Calculated properties

Calculations on Ti₂PtAg [P4/mmm] with DFT (PBEsol) yield a volume of the conventional unit cell of 62.60 Å³ and a number of atoms in the cell of 4.
Calculations on LiTlHg₂S₄ [I-42m] with r2SCAN+rVV10 yield a volume of the unit cell (Z = 2) of 390.9 Å³.
Calculations on TiSnO₄ [P2₁] with DFT (PBE) yield a volume of the unit cell (12 atoms) of 288.2 Å³.
With PBE0, we obtain for KBrF6 [R-3] a unit cell volume (hexagonal axes, Z = 3) of 491.8 Å³ and a volume per atom of 20.49 Å³.
With DFT (r2SCAN), we obtain for Fe₈Co₁₆BeSn₇ [Fm-3m] a cell volume V (Z = 4) of 1641 Å³ and a volume per atom of 12.82 Å³.
With DFT (PBE), we obtain for H-lanthanum orthoborate [P2₁/m] a conventional cell volume of 131.1 Å³ and a number of atoms in the cell of 10.
Calculations on Sc₃SiTe₂ [R-3m] with DFT (r2SCAN) yield a cell volume V (hexagonal axes) of 432.5 Å³, a number of formula units Z of 3 and a volume per atom of 24.03 Å³.
With DFT (PBEsol), we obtain for TaGe [F-43m] a unit cell volume (8 atoms) of 192.9 Å³.
Calculations on V₅W₁₆MoSnSb [I4mm] with DFT (r2SCAN) yield a unit cell volume of 769.0 Å³, a number of formula units Z of 2 and a volume per atom of 16.02 Å³.
Calculations on NiGeF₆ [R-3] with r2SCAN+U yield a cell volume (hexagonal axes, Z = 3) of 276.0 Å³.
Calculations on CoNi₂Si₃ [P4/mmm] with MACE-MPA-0 (machine-learned potential) (remark: doubtful: it relaxed to a cell whose proportions differ from the given one's by over 8%) yield a unit cell volume of 65.57 Å³ and a number of formula units Z of 1.
Calculations on Ca₄SeSF₄ [Cmmm] with WC yield a volume of the unit cell of 332.7 Å³ and a number of atoms in the cell of 20.